{"formula": "BeCd2ZnTe4", "sg": "I-4", "xc": "MS-B86bl", "unit cell volume [Å³]": 482.7, "number of atoms in the cell": 16}
{"formula": "SrB2ZrS3O3", "sg": "P1", "xc": "HSE06", "unit cell volume (10 atoms) [Å³]": 167.4, "volume per atom [Å³]": 16.74}
{"formula": "Co4HfZrSi4", "sg": "Cmmm", "xc": "PET-OMat-S (machine-learned potential)", "unit cell volume [Å³]": 269.1, "number of formula units Z": 2}
{"formula": "YbAu2", "sg": "I4/mmm", "xc": "r2SCAN+rVV10", "unit cell volume [Å³]": 122.1, "number of formula units Z": 2, "volume per atom [Å³]": 20.35}